DFT-PBEsol run on monoclinic bismuth indium sulfide (BiIn3S6) (P2_1/m) finished: cell volume V = 459.8 Å³, number of atoms in the cell = 20, volume per atom = 22.99 Å³
DFT-PBEsol run on rhombohedral GeSi3 (R3m) finished: cell volume V (hexagonal axes, 24 atoms) = 495.5 Å³